First-principles data

| compound | symmetry | method | SOC-induced valence-band spin splitting [meV] | linear spin-splitting coefficient for holes [eV Å] | spin splitting of the conduction band [meV] | conduction-band spin-splitting constant α [eV Å] |
|---|---|---|---|---|---|---|
| RbTl2Al3F12 | R-3m | r2SCAN + SOC | 0.00 | 0.00 | 0.00 | 0.00 |